Simulation summary

Calculations on Fe4MnO10Sr5 (Cmmm, no. 65) with r2SCAN+U yield a formation energy relative to the convex hull of 50 meV/atom, a DOS at the Fermi level of 0.02 per eV per atom, a band-structure Sommerfeld coefficient γ_band of 1.0 mJ/(mol K²) and a crystal density of 5.24 g cm⁻³. With r2SCAN, we obtain for Au4Ga2In2Sr3 (P-3m1, no. 164) a formation energy relative to the convex hull of 67 meV/atom, a cohesive energy Ec of 3.32 eV/atom, a DOS at the Fermi level of 0.53 per eV per atom, a band-structure Sommerfeld coefficient γ_band of 13.8 mJ/(mol K²), a crystal density of 8.31 g cm⁻³ and a formation enthalpy with spin-orbit coupling of -0.641 eV/atom. With r2SCAN, we obtain for CuPd4Ta (C2/m, no. 12) a formation energy relative to the convex hull of 26 meV/atom, a cohesive energy Ec of 5.05 eV/atom, a DOS at the Fermi level of 0.41 per eV per atom, a band-structure Sommerfeld coefficient γ_band of 5.82 mJ/(mol K²), a crystal density of 12.6 g cm⁻³ and a formation enthalpy with spin-orbit coupling of -0.345 eV/atom. Calculations on In3P (R-3m) with r2SCAN+rVV10 yield a formation energy relative to the convex hull of 77 meV/atom, a cohesive energy Ec of 2.97 eV/atom, a DOS at the Fermi level of 0.27 per eV per atom, a band-structure Sommerfeld coefficient γ_band of 2.56 mJ/(mol K²) and a crystal density of 6.46 g cm⁻³. Calculations on AsLa4Te3 (Cmmm, no. 65) with r2SCAN+rVV10 yield a formation energy relative to the convex hull of 3 meV/atom, a cohesive energy Ec of 5.31 eV/atom, a DOS at the Fermi level of 0.51 per eV per atom, a band-structure Sommerfeld coefficient γ_band of 9.60 mJ/(mol K²), a crystal density of 6.43 g cm⁻³ and a formation enthalpy with spin-orbit coupling of -1.869 eV/atom. Calculations on Ag2AlMg (P4/mmm, no. 123) with r2SCAN yield a formation energy relative to the convex hull of 36 meV/atom, a cohesive energy Ec of 2.88 eV/atom, a DOS at the Fermi level of 0.20 per eV per atom, a band-structure Sommerfeld coefficient γ_band of 1.92 mJ/(mol K²) and a crystal density of 6.53 g cm⁻³. Calculations on AlBr2La2Si (P3m1, no. 156) with r2SCAN+rVV10 yield a formation energy relative to the convex hull of 0.0 meV/atom, a cohesive energy Ec of 4.78 eV/atom, a DOS at the Fermi level of 0.23 per eV per atom, a band-structure Sommerfeld coefficient γ_band of 3.30 mJ/(mol K²) and a crystal density of 4.77 g cm⁻³. Calculations on Ir3Pt2Rh2 (Cmmm, no. 65) with r2SCAN yield a formation energy relative to the convex hull of 70 meV/atom, a cohesive energy Ec of 6.19 eV/atom, a DOS at the Fermi level of 1.14 per eV per atom, a band-structure Sommerfeld coefficient γ_band of 18.76 mJ/(mol K²), a crystal density of 18.95 g cm⁻³ and a formation enthalpy with spin-orbit coupling of 0.036 eV/atom. Calculations on BiNb4Se8 (Imm2) with r2SCAN yield a formation energy relative to the convex hull of 98 meV/atom, a cohesive energy Ec of 4.54 eV/atom, a DOS at the Fermi level of 0.38 per eV per atom, a band-structure Sommerfeld coefficient γ_band of 11.6 mJ/(mol K²), a crystal density of 6.45 g cm⁻³ and a formation enthalpy with spin-orbit coupling of -0.818 eV/atom. Calculations on AgAu2BaIn (I-4m2, no. 119) with r2SCAN yield a formation energy relative to the convex hull of 28 meV/atom, a cohesive energy Ec of 3.38 eV/atom, a DOS at the Fermi level of 0.35 per eV per atom, a band-structure Sommerfeld coefficient γ_band of 4.10 mJ/(mol K²), a crystal density of 9.94 g cm⁻³ and a formation enthalpy with spin-orbit coupling of -0.547 eV/atom. Calculations on FeMn3W2 (P63/mmc, no. 194) with r2SCAN yield a formation energy relative to the convex hull of 118 meV/atom, a cohesive energy Ec of 4.93 eV/atom, a DOS at the Fermi level of 0.58 per eV per atom, a band-structure Sommerfeld coefficient γ_band of 8.16 mJ/(mol K²), a crystal density of 12.53 g cm⁻³ and a formation enthalpy with spin-orbit coupling of 0.125 eV/atom. With r2SCAN, we obtain for AsBa2Ge3Ru4 (Amm2, no. 38) a formation energy relative to the convex hull of 19 meV/atom, a cohesive energy Ec of 4.96 eV/atom, a DOS at the Fermi level of 0.52 per eV per atom, a band-structure Sommerfeld coefficient γ_band of 12.3 mJ/(mol K²) and a crystal density of 7.61 g cm⁻³. With r2SCAN, we obtain for GeLa8Zn2 (C2/m, no. 12) a formation energy relative to the convex hull of 63 meV/atom, a cohesive energy Ec of 3.76 eV/atom, a DOS at the Fermi level of 0.98 per eV per atom, a band-structure Sommerfeld coefficient γ_band of 25.4 mJ/(mol K²) and a crystal density of 6.42 g cm⁻³. With r2SCAN, we obtain for Au3Cu4Pd (Pmma, no. 51) a formation energy relative to the convex hull of 11 meV/atom, a cohesive energy Ec of 3.83 eV/atom, a DOS at the Fermi level of 0.27 per eV per atom, a band-structure Sommerfeld coefficient γ_band of 5.20 mJ/(mol K²), a crystal density of 13.93 g cm⁻³ and a formation enthalpy with spin-orbit coupling of -0.102 eV/atom. Calculations on CDy3Pb (Pm-3m, no. 221) with r2SCAN (remark: 4f levels left out) yield a formation energy relative to the convex hull of 0.0 meV/atom, a DOS at the Fermi level of 0.41 per eV per atom, a band-structure Sommerfeld coefficient γ_band of 4.90 mJ/(mol K²), a crystal density of 10.03 g cm⁻³ and a formation enthalpy with spin-orbit coupling of -0.715 eV/atom. Calculations on Li2Se3U (C2/m, no. 12) with r2SCAN yield a formation energy relative to the convex hull of 0.0 meV/atom, a cohesive energy Ec of 4.23 eV/atom, a DOS at the Fermi level of 0.17 per eV per atom, a band-structure Sommerfeld coefficient γ_band of 2.40 mJ/(mol K²), a crystal density of 5.88 g cm⁻³ and a formation enthalpy with spin-orbit coupling of -1.534 eV/atom. With r2SCAN, we obtain for Au8Ga2Sn (C2/m, no. 12) a formation energy relative to the convex hull of 56 meV/atom, a cohesive energy Ec of 3.35 eV/atom, a DOS at the Fermi level of 0.30 per eV per atom, a band-structure Sommerfeld coefficient γ_band of 7.7 mJ/(mol K²), a crystal density of 14.7 g cm⁻³ and a formation enthalpy with spin-orbit coupling of -0.051 eV/atom. Calculations on As4NiPd3Ti3 (Pm, no. 6) with r2SCAN yield a formation energy relative to the convex hull of 11 meV/atom, a cohesive energy Ec of 4.60 eV/atom, a DOS at the Fermi level of 0.18 per eV per atom, a band-structure Sommerfeld coefficient γ_band of 4.6 mJ/(mol K²) and a crystal density of 7.66 g cm⁻³. Calculations on ordered Sr0.5Ca0.5Cu5 (Pmmm, no. 47) with r2SCAN yield a formation energy relative to the convex hull of 0.0 meV/atom, a cohesive energy Ec of 3.65 eV/atom, a DOS at the Fermi level of 0.39 per eV per atom, a band-structure Sommerfeld coefficient γ_band of 5.46 mJ/(mol K²) and a crystal density of 6.95 g cm⁻³. Calculations on C3Nb2P3Ta4 (C2/c, no. 15) with r2SCAN yield a formation energy relative to the convex hull of 26 meV/atom, a cohesive energy Ec of 7.33 eV/atom, a DOS at the Fermi level of 0.30 per eV per atom, a band-structure Sommerfeld coefficient γ_band of 8.6 mJ/(mol K²), a crystal density of 10.62 g cm⁻³ and a formation enthalpy with spin-orbit coupling of -0.853 eV/atom. With r2SCAN, we obtain for Pd2Zn (P-3m1, no. 164) a formation energy relative to the convex hull of 30 meV/atom, a cohesive energy Ec of 3.67 eV/atom, a DOS at the Fermi level of 0.25 per eV per atom, a band-structure Sommerfeld coefficient γ_band of 1.80 mJ/(mol K²) and a crystal density of 10.72 g cm⁻³. Calculations on MoS4Se2Te2W3 (P3m1, no. 156) with r2SCAN+rVV10 yield a formation energy relative to the convex hull of 94 meV/atom, a cohesive energy Ec of 5.09 eV/atom, a DOS at the Fermi level of 0.06 per eV per atom, a band-structure Sommerfeld coefficient γ_band of 1.7 mJ/(mol K²), a crystal density of 8.06 g cm⁻³ and a formation enthalpy with spin-orbit coupling of -0.574 eV/atom. Calculations on Ba2Sb3Sr3 (P63/mcm, no. 193) with r2SCAN+rVV10 yield a formation energy relative to the convex hull of 20 meV/atom, a cohesive energy Ec of 3.55 eV/atom, a DOS at the Fermi level of 0.13 per eV per atom, a band-structure Sommerfeld coefficient γ_band of 2.48 mJ/(mol K²), a crystal density of 4.79 g cm⁻³ and a formation enthalpy with spin-orbit coupling of -1.220 eV/atom. Calculations on AlB2Mn5Zr2 (P4/mbm, no. 127) with r2SCAN yield a formation energy relative to the convex hull of 102 meV/atom, a cohesive energy Ec of 4.70 eV/atom, a DOS at the Fermi level of 0.53 per eV per atom, a band-structure Sommerfeld coefficient γ_band of 12.4 mJ/(mol K²) and a crystal density of 6.56 g cm⁻³. With r2SCAN+rVV10, we obtain for Bi2CaHf (R-3m, no. 166) a formation energy relative to the convex hull of 0.0 meV/atom, a cohesive energy Ec of 4.13 eV/atom, a DOS at the Fermi level of 0.19 per eV per atom, a band-structure Sommerfeld coefficient γ_band of 1.76 mJ/(mol K²), a crystal density of 9.02 g cm⁻³ and a formation enthalpy with spin-orbit coupling of -0.626 eV/atom. Calculations on Nb4Zn (C2/m) with r2SCAN yield a formation energy relative to the convex hull of 100 meV/atom, a cohesive energy Ec of 5.42 eV/atom, a DOS at the Fermi level of 0.96 per eV per atom, a band-structure Sommerfeld coefficient γ_band of 11.30 mJ/(mol K²) and a crystal density of 8.35 g cm⁻³. Calculations on Au2In3Sr3 (Cmcm, no. 63) with r2SCAN yield a formation energy relative to the convex hull of 52 meV/atom, a cohesive energy Ec of 3.09 eV/atom, a DOS at the Fermi level of 0.67 per eV per atom, a band-structure Sommerfeld coefficient γ_band of 12.64 mJ/(mol K²), a crystal density of 7.22 g cm⁻³ and a formation enthalpy with spin-orbit coupling of -0.678 eV/atom. With r2SCAN, we obtain for Ni14GaAl (P4/mmm) a formation energy relative to the convex hull of 23 meV/atom, a cohesive energy Ec of 4.63 eV/atom, a DOS at the Fermi level of 1.08 per eV per atom, a band-structure Sommerfeld coefficient γ_band of 40.8 mJ/(mol K²) and a crystal density of 8.83 g cm⁻³. With r2SCAN, we obtain for Ag2Al3Zn4 (C2/m, no. 12) a formation energy relative to the convex hull of 59 meV/atom, a cohesive energy Ec of 2.46 eV/atom, a DOS at the Fermi level of 0.28 per eV per atom, a band-structure Sommerfeld coefficient γ_band of 5.94 mJ/(mol K²) and a crystal density of 6.55 g cm⁻³. Calculations on FeGeY (I4/mmm, no. 139) with r2SCAN yield a formation energy relative to the convex hull of 125 meV/atom, a cohesive energy Ec of 4.75 eV/atom, a DOS at the Fermi level of 0.55 per eV per atom, a band-structure Sommerfeld coefficient γ_band of 3.87 mJ/(mol K²) and a crystal density of 6.34 g cm⁻³. With r2SCAN, we obtain for B6Cr2Nd (Immm, no. 71) a formation energy relative to the convex hull of 21 meV/atom, a DOS at the Fermi level of 0.33 per eV per atom, a band-structure Sommerfeld coefficient γ_band of 6.93 mJ/(mol K²), a crystal density of 6.07 g cm⁻³ and a total magnetic moment without the 4f contribution of 0.00 μB per formula unit. With r2SCAN, we obtain for BCrMn (C2/m, no. 12) a formation energy relative to the convex hull of 63 meV/atom, a cohesive energy Ec of 4.55 eV/atom, a DOS at the Fermi level of 0.49 per eV per atom, a band-structure Sommerfeld coefficient γ_band of 3.45 mJ/(mol K²) and a crystal density of 6.88 g cm⁻³.